r2SCAN with HSE06 band edges gives Al on Zn's site in ZnSe2O5 [Pbcn] (in equilibrium with the phases into which the crystal would decompose) a formation energy at the VBM for charge state 0 of 1.38 eV and a formation energy at the VBM for charge state -1 of 4.49 eV. r²SCAN predicts that Lu4Zr3O12 [P1] has an effective mass m_n* for electrons 14° away from the a axis of 3.1 m_e, an electron effective mass in a direction tilted 25 degrees from the perpendicular to the ab plane of 5.1 m_e and an effective mass of electrons at an angle of 34° to the crystallographic b axis of 6.2 m_e. HSE06 gives orthorhombic InB3O6 [Ibam, No. 72] a theoretical electronic band gap of 4.3 eV. r²SCAN predicts that tetragonal Zr12ZnAl3 [P4/mmm, No. 123] has a V_zz(Zn) of 0.48 ×10²¹ V/m², a η_Q(Zn) of 0.00, a magnitude of the Zn quadrupole coupling constant of 1.42 MHz and a frequency of the uppermost Zn NQR line of 0.426 MHz. r2SCAN+rVV10 gives SrMg2Bi2(0001) covered by Sc3InN(111) (remark: this method failed a lab check: work of separation) a work of separation W_sep of 1.31 J/m2. PBEsol+SOC predicts that rhombohedral OsAlCl6 [R-3m, No. 166] (remark: not the ground state) has a maximum spin magnetic moment on a single atom of 0.624 Bohr magnetons and a maximum on-site orbital magnetic moment (absolute value) of 0.664 Bohr magnetons. HSE06 predicts that CsLa2Ag3S5 [Cmcm] has a theoretical electronic band gap of 2.7 eV. r²SCAN predicts that hexagonal Ba3Ga2Al3(10-11) [P6_3/mmc, No. 194] (terminated by a half layer of Ba, with Ba and Al beneath) has a WF of 2.3 eV. HSE06 gives hexagonal Hf2As(10-10) [P-62m, No. 189] (18.7 Å thin film) a theoretical electronic band gap of 0.0 eV. r2SCAN+U gives rhombohedral NaLi2CrF6 [R3, No. 146] a Curie temperature of 0.47 K, a magnetic transition temperature (MFA) of 0.59 K, a Weiss constant θ of 0.59 K, a magnon bandwidth of 0.14 meV, a spin-wave stiffness coefficient of 0.49 meV Å² and a micromagnetic exchange stiffness of 0.01 pJ/m. PBEsol gives LiTaS3 [Pnma] (remark: doubtful: the gap is so narrow that the bands may be inverted) a harmonic mean of the directional hole effective masses of 0.600 m_e. r2SCAN shifted to the HSE06 gap gives monoclinic BaSi2O5 a photon energy at which the direct absorption coefficient reaches 1 μm⁻¹ of 6.90 eV, a theoretical onset–gap separation (E_onset − E_gap) of 0.33 eV, a photon energy at which the direct absorption coefficient reaches 10 μm⁻¹ of 8.14 eV, a direct absorption coefficient at 589 nm of 0.00 per μm and an ideal solar cell efficiency for a 0.5 μm thick absorber with direct absorption only of 0.0 %.